{"formula": "Na4Be4AsP3", "sg": "I4mm, no. 107", "case": "at a pressure of 6 GPa", "xc": "DFT (r2SCAN)", "remark": "without LO-TO splitting", "highest-frequency Γ mode without LO–TO splitting [cm⁻¹]": 624}
{"formula": "Pt4ZnSi3", "sg": "Pm", "xc": "DFT (r2SCAN)", "bare Drude plasma energy [eV]": 4.18, "smallest principal Drude plasma energy ħω_p [eV]": 3.08, "position of the lowest plasmon resonance [eV]": 19.59, "solar absorptance of an opaque sample [%]": 51, "T_lum (film thickness 10 nm) [%]": 24, "hyperbolic spectral bandwidth Δ(ħω) [eV]": 0.15}
{"formula": "La3Y3Bi3TeSe2", "sg": "Cm", "xc": "DFT (r2SCAN)", "atomic volume [A^3/atom]": 31.0}
{"formula": "Cr4CoNiB4", "sg": "Pmmm, no. 47", "case": "(100)-plane biaxial strain: -1%", "xc": "DFT (r2SCAN)", "atomic volume [A^3/atom]": 8.6}
{"formula": "Fe4Ga3", "sg": "I4/mmm, no. 139", "xc": "BLYP", "net magnetic moment μ [Bohr magnetons per atom]": 1.23}
{"formula": "Ta3MoAs3P", "sg": "Cm, no. 8", "case": "V_Ta× (site 1 of 3), supercell of 24 atoms", "xc": "SOGGA", "near-Fermi-level density of states (DOS, window half-width ≈ 0.4 eV) [states/eV per atom]": 0.362}
{"formula": "V2GaC", "sg": "P63/mmc", "case": "Au substituting for V, 1 in 16", "xc": "rev-vdW-DF2", "remark": "doubtful: it includes the strain energy of another functional's geometry", "ΔE_sub [eV]": 3.62}
{"formula": "TlNpGeO5", "sg": "C2/c, no. 15", "xc": "DFT (r2SCAN)", "density of states effective mass for electrons [m0]": 8.0, "effective DOS Nc (T = 300 K) [cm⁻³]": 5.6e+20, "energy offset of the next same-spin conduction band [eV]": 0.00, "hole eff. mass [m0]": 26, "hole DOS effective mass [m0]": 13, "valence band effective density of states Nv at 300 K [cm⁻³]": 1.2e+21}
{"formula": "ErTm5N6", "sg": "C2/m", "xc": "hybrid DFT (HSE06)", "remark": "4f levels left out", "computed direct gap Eg^dir [eV]": 1.55}
{"formula": "MgBeSe2", "sg": "Cm, no. 8", "case": "p-type carriers", "xc": "HSE06 + spin-orbit coupling", "peak relaxation-time-normalized power factor at 300 K [×10¹⁰ W/(m K² s)]": 7.3, "peak relaxation-time-normalized power factor at 600 K [×10¹⁰ W/(m K² s)]": 22, "peak relaxation-time-normalized power factor at 900 K [×10¹⁰ W/(m K² s)]": 39}
{"formula": "Cd4HgS5", "sg": "Imm2, no. 44", "case": "(010) surface, thickness t = 10.3 Å", "xc": "WC", "surface energy per unit area [J m-2]": 0.48}
{"formula": "C12H18N2O2", "sg": "C2/c, no. 15", "xc": "r2SCAN+rVV10", "absolute value of the nuclear quadrupole coupling constant of nitrogen [MHz]": 4.58, "highest N NQR frequency [MHz]": 3.47}